DFT results

Zn$_{4}$VNb (space group F$\bar{4}$3m); r²SCAN+SOC; Nb orbital moment for magnetization along the a axis -0.034 μ_B; V orbital moment for magnetization along the a axis -0.033 μ_B
Fe8Co2Si (space group C2/m); r²SCAN+SOC; Co orbital magnetic moment (spin quantization axis along b) 0.072 μ_B
Rh$_{3}$Fe$_{3}$V$_{2}$ (space group Pmmm); r²SCAN+SOC; V orbital moment for magnetization along the a axis -0.021 μ_B; V orbital magnetic moment (spin quantization axis along b) -0.023 μ_B
CuMnSe$_{2}$O$_{8}$ (space group C2/m); r²SCAN+SOC; Cu orbital moment for magnetization along [0.03 −0.11 1] 0.031 μ_B; Cu orbital moment for magnetization along [0.02 1 0.09] 0.030 μ_B
Zn$_{4}$FeHf$_{5}$ (space group P4/mmm); r²SCAN+SOC; m$_{orb}$(Fe) for M ∥ c 0.048 μ_B
ZnCoMo (space group I4mm); r²SCAN+SOC; m$_{orb}$(Co) for M ∥ c 0.066 μ_B; Co orbital moment for magnetization along [1 $\bar{1}$ 0] 0.064 μ_B
VCrCa$_{2}$O$_{6}$ (space group P2$_{1}$/c); r²SCAN+SOC; Cr orbital moment for magnetization along [1 0 −0.23] -0.026 μ_B; Cr orbital magnetic moment (spin quantization axis along b) -0.026 μ_B
Co$_{2}$Fe$_{5}$ (space group C2/m); r²SCAN+SOC; Co orbital moment for magnetization along [0.30 0 1] 0.071 μ_B; Co orbital moment for magnetization along [−0.06 0 1] 0.067 μ_B
RuFeCaB$_{2}$ (space group I$\bar{4}$m2); r²SCAN+SOC; m$_{orb}$(Fe) for M ∥ c 0.023 μ_B; m$_{orb}$(Ru) for M ∥ c 0.009 μ_B; Ru orbital moment for magnetization along the a axis 0.013 μ_B
V$_{3}$AsTe$_{3}$ (space group P6$_{3}$/m); r²SCAN+SOC; V orbital moment for magnetization along the a axis -0.002 μ_B
CoMnAs$_{2}$ (space group P$\bar{3}$m1); r²SCAN+SOC; As orbital moment for magnetization along [110] 0.001 μ_B
WMn$_{2}$Ge (space group Pmmm); r²SCAN+SOC; m$_{orb}$(Mn) for M ∥ c 0.062 μ_B
RuMnScSi$_{2}$ (space group I$\bar{4}$m2); r²SCAN+SOC; Ru orbital moment for magnetization along the a axis 0.003 μ_B
Al$_{2}$IrFe (space group P4/mmm); r²SCAN+SOC; m$_{orb}$(Ir) for M ∥ c 0.006 μ_B
Hf4VZn3 (space group P4/mmm); r²SCAN+SOC; m$_{orb}$(V) for M ∥ c -0.134 μ_B
VLiK$_{2}$As$_{2}$ (space group Ibam); r²SCAN+SOC; m$_{orb}$(V) for M ∥ c -0.044 μ_B; V orbital moment for magnetization along the a axis -0.027 μ_B
CoFrO$_{2}$ (space group Cmcm); r²SCAN+SOC; Co orbital magnetic moment (spin quantization axis along b) 0.088 μ_B; m$_{orb}$(Co) for M ∥ c 0.091 μ_B
Al$_{3}$Cr$_{2}$ (space group P4$_{1}$32); r²SCAN+SOC; Cr orbital moment for magnetization along the a axis -0.010 μ_B
AgMnSe2 (space group P3m1); r²SCAN+SOC; m$_{orb}$(Ag) for M ∥ c 0.004 μ_B; Ag orbital moment for magnetization along the a axis 0.003 μ_B
CuCoTi (space group I4mm); r²SCAN+SOC; m$_{orb}$(Ti) for M ∥ c -0.007 μ_B; m$_{orb}$(Co) for M ∥ c 0.047 μ_B; Ti orbital moment for magnetization along the a axis -0.008 μ_B; Co orbital moment for magnetization along the a axis 0.049 μ_B
Sr2CeCrO6 (space group P21/c); r²SCAN+SOC; Ce orbital magnetic moment (spin quantization axis along b) -0.008 μ_B; Cr orbital magnetic moment (spin quantization axis along b) -0.034 μ_B
Sc2FeRu3 (space group R-3m); r²SCAN+SOC; m$_{orb}$(Sc) for M ∥ c -0.006 μ_B; m$_{orb}$(Fe) for M ∥ c 0.047 μ_B; m$_{orb}$(Ru) for M ∥ c 0.011 μ_B; Sc orbital moment for magnetization along the a axis -0.003 μ_B; Fe orbital moment for magnetization along the a axis 0.057 μ_B; Ru orbital moment for magnetization along the a axis 0.009 μ_B
MnHf$_{6}$Sb$_{2}$ (space group P$\bar{6}$2m); r²SCAN+SOC; Mn orbital moment for magnetization along [210] -0.049 μ_B
FeCo$_{2}$NiSe$_{6}$ (space group R3); r²SCAN+SOC; m$_{orb}$(Fe) for M ∥ c 0.072 μ_B; Ni orbital moment for magnetization along the a axis 0.028 μ_B; Fe orbital moment for magnetization along the a axis 0.059 μ_B
MnPtCuGa (space group F-43m); r²SCAN+SOC; Mn orbital moment for magnetization along the a axis 0.009 μ_B; Pt orbital moment for magnetization along the a axis 0.024 μ_B
SnRhNiMn (space group I$\bar{4}$m2); r²SCAN+SOC; m$_{orb}$(Ni) for M ∥ c 0.039 μ_B; Ni orbital moment for magnetization along the a axis 0.025 μ_B
CuPd$_{5}$Fe$_{2}$ (space group I4/mmm); r²SCAN+SOC; m$_{orb}$(Cu) for M ∥ c 0.007 μ_B; Cu orbital moment for magnetization along the a axis 0.006 μ_B
Zr2Cr3Fe (space group C2/m); r²SCAN+SOC; Zr orbital magnetic moment (spin quantization axis along b) -0.006 μ_B
InGdF$_{6}$ (space group Fm$\bar{3}$m); r²SCAN+SOC; Gd orbital moment for magnetization along the a axis 0.011 μ_B
Pt$_{2}$WV (space group Cmmm); r²SCAN+SOC; W orbital moment for magnetization along the a axis -0.010 μ_B; V orbital magnetic moment (spin quantization axis along b) -0.019 μ_B; W orbital magnetic moment (spin quantization axis along b) -0.029 μ_B
RuScBa$_{2}$O$_{6}$ (space group Fm$\bar{3}$m); r²SCAN+SOC; m$_{orb}$(O) for M ∥ c 0.003 μ_B; O orbital moment for magnetization along the a axis 0.003 μ_B
V2AlSb3 (space group P-4m2); r²SCAN+SOC; V orbital moment for magnetization along the a axis -0.003 μ_B